Computed values

* MnPd14Sn (space group P4/mmm): r²SCAN DOS(EF) 1.00 per eV per atom